Q: What does PBEsol give for beta-CuCNS (R3m)?
A: The volume of the unit cell (hexagonal axes) is 198.6 Å³ and the number of formula units Z is 3.

Task: estimate the LDA result for monoclinic Si5C3Sn2 (Cm).
Answer: cell volume 304.4 Å³ and number of formula units Z 2

Task: estimate the PBEsol result for monoclinic Mg6Cd2Zn4Te3S9 (Pm).
Answer: unit-cell volume 576.4 Å³ and number of atoms in the cell 24

Q: What does revPBE give for t-hafnium(IV) oxide?
A: The conventional cell volume (6 atoms) is 69.21 Å³ and the volume per atom is 11.53 Å³.

Q: What does PBEsol give for monoclinic AlInB4SbAs5 (Cm)?
A: The unit cell volume (24 atoms) is 424.4 Å³.

Task: estimate the r²SCAN+rVV10 result for La3Ac3B2N7 (Cm).
Answer: volume of the conventional unit cell 501.6 Å³ and number of formula units Z 2

Q: What does r2SCAN give for rhombohedral MoBe4C3 (R-3m)?
A: The cell volume (hexagonal axes) is 362.4 Å³ and the number of formula units Z is 6.

Q: What does r2SCAN give for orthorhombic copper cadmium germanium sulfide?
A: The volume of the unit cell (Z = 2) is 316.3 Å³.

Q: What does vdW-DF3-opt2 give for orthorhombic dipotassium chromate (Pnma)?
A: The conventional cell volume (28 atoms) is 455.8 Å³.

Task: estimate the r²SCAN+rVV10 result for monoclinic TlAu3Se2 (P21/m).
Answer: volume of the conventional unit cell 311.0 Å³, number of formula units Z 2 and volume per atom 25.92 Å³

Q: What does r²SCANh give for orthorhombic tungsten digermanide (Pnma)?
A: The unit cell volume is 187.1 Å³ and the number of atoms in the cell is 12.

Q: What does PBEsol+D3 give for rhombohedral NaClF2 (R-3m)?
A: The volume of the unit cell (hexagonal axes) is 181.9 Å³ and the number of atoms in the cell is 12.